Simulation summary

MnSnO4 (Pbcn) by the learned potential PET-OMATPES, at its own relaxed structure and not DFT's -> mean atomic volume of the MLFF-optimized structure 10.57 Å^3/atom, MLFF-predicted E_form after MLFF relaxation -1.879 eV/atom, machine-learned force field energy above the hull of competing phases at MLFF-optimised geometries 54 meV atom⁻¹
K3Al2Bi3 (Cmcm, no. 63) by the learned potential PET-MAD, at its own relaxed structure and not DFT's -> mean atomic volume of the MLFF-optimized structure 36.78 Å^3/atom, MLFF-predicted E_form after MLFF relaxation -0.412 eV/atom, machine-learned force field energy above the hull of competing phases at MLFF-optimised geometries -26 meV atom⁻¹